DFT results

We ran r2SCAN+rVV10 on KMgCrTe3 (P21/m) and found that its conventional cell volume is 366.5 Å³ and its number of atoms in the cell is 12.

When YTiO (P4/nmm) is calculated with rVV10, the unit cell volume (Z = 2) is 94.22 Å³.

We ran PET-MAD-S 1.6 (machine-learned potential) on ScAl3B2N6 (P3m1) and found that its cell volume V is 114.5 Å³ and its number of atoms in the cell is 12.

We ran DFT (PBE) on anatase TiO2 and found that its unit cell volume is 140.6 Å³, its number of formula units Z is 4 and its volume per atom is 11.71 Å³.

We ran DFT (r2SCAN) on YMoAlC (Amm2) and found that its unit cell volume is 779.5 Å³ and its number of atoms in the cell is 48.

When MgZnZr2Bi2 (Imma) is calculated with r2SCAN+SOC, the cell volume (24 atoms) is 568.6 Å³.

We ran rev-vdW-DF2 on Tl4Ga4SSe7 (Pm) and found that its unit-cell volume is 439.5 Å³ and its number of formula units Z is 1.

We ran HSEsol on Sc6Si2GeSe3 (C2/m) and found that its unit-cell volume (Z = 2) is 481.2 Å³ and its volume per atom is 20.05 Å³.

We ran rVV10 on spinel CdIn2O4 (Fd-3m) and found that its volume of the conventional unit cell (Z = 8) is 815.4 Å³.

We ran DFT (r2SCAN) on Cr2Mn3H5 (P-3m1) and found that its unit-cell volume is 74.90 Å³, its number of atoms in the cell is 10 and its volume per atom is 7.490 Å³.

We ran DFT (r2SCAN) on RbZn4SbP2 (R-3m) and found that its volume of the unit cell (hexagonal axes, Z = 3) is 546.2 Å³.

When RbBF4 (P42/nmc) is calculated with DFT (r2SCAN), the unit cell volume is 188.8 Å³ and the number of atoms in the cell is 12.

When YLuBiSbO8 (C2) is calculated with DFT (r2SCAN), the cell volume V (24 atoms) is 301.8 Å³ and the volume per atom is 12.58 Å³.

When La3Pt2Si4 (C2/m) is calculated with DFT (PBEsol), the conventional cell volume (18 atoms) is 387.8 Å³.

When RbLiGeF6 (P312) is calculated with hybrid DFT (HSE06), the unit cell volume (9 atoms) is 142.0 Å³ and the volume per atom is 15.77 Å³.

We ran DFT (LDA) on diamond cubic Si (Fd-3m) and found that its unit cell volume (8 atoms) is 158.0 Å³ and its volume per atom is 19.75 Å³.

When MgZrN2 (R-3m) is calculated with DFT (LDA), the unit cell volume (hexagonal axes) is 134.0 Å³ and the number of formula units Z is 3.

We ran SevenNet-l3i5 (machine-learned potential) on GeSiO4 (P21/c) and found that its unit-cell volume is 105.6 Å³ and its number of formula units Z is 2.

When TlAt (Fm-3m) is calculated with hybrid DFT (HSE06), the volume of the conventional unit cell (Z = 4) is 374.7 Å³.

When Ti5Pt (C2/m) is calculated with PET-OMat-S (machine-learned potential), the conventional cell volume is 199.0 Å³, the number of formula units Z is 2 and the volume per atom is 16.58 Å³.

We ran MACE-MPA-0 (machine-learned potential) on Sc4C3N (Pm-3m) and found that its unit-cell volume (8 atoms) is 100.7 Å³.

We ran DFT (r2SCAN) on Mg8Pt2Sn (C2/m) and found that its unit cell volume (Z = 2) is 440.4 Å³ and its volume per atom is 20.02 Å³.

When Ti5Ir3 (Im-3m) is calculated with PET-OMat-S (machine-learned potential), the cell volume is 243.9 Å³, the number of atoms in the cell is 16 and the volume per atom is 15.24 Å³.

We ran r2SCAN+U on MnScThO5 (Pnma) and found that its unit cell volume (Z = 4) is 423.0 Å³ and its volume per atom is 13.22 Å³.